Computed values

Si: silicon with 2 Pd and 1 H added, in charge state +1, structure 0c51c2 by PBEsol → energy from the start -0.77 eV
GaN: GaN with 1 C and 1 O added, and 1 N removed, in charge state +2, structure 222d0b by r2SCAN meta-GGA → energy from the start -1.48 eV
MgO: MgO with 1 B, 1 C and 1 H added, and 1 O removed, in charge state +2, structure 86f74a by PBEsol → energy from the start -2.03 eV
ZrO2: monoclinic ZrO2 with 1 Cl, 1 Nb and 1 O added, and 1 Zr removed, structure 30669a by r2SCAN meta-GGA → energy from the start -1.08 eV